Calculated properties

Q: What does r²SCAN+rVV10 with independent particles and HSE06's gap, at 589 nm give for CaH<sub>6</sub>Mg<sub>2</sub> (P4/mmm)?
A: The birefringence Δn at 589 nm for a photon energy below the direct gap is 0.066 and the n at 589 nm (for ħω < direct E<sub>g</sub>) is 1.90.

Task: estimate the r²SCAN with independent particles and HSE06's gap, at 589 nm result for K5AsS4Br2 (No. 38).
Answer: birefringence Δn at 589 nm for a photon energy below the direct gap 0.005 and n at 589 nm (for ħω < direct E<sub>g</sub>) 1.82